Calculated properties

K8OsTa7O23N (space group No. 99) by DFT-r2SCAN → conventional cell volume 508.0 Å³, number of atoms in the cell 40
Ru4CuAl3 (space group No. 123) by DFT-r2SCAN → conventional cell volume (Z = 1) 105.0 Å³, volume per atom 13.13 Å³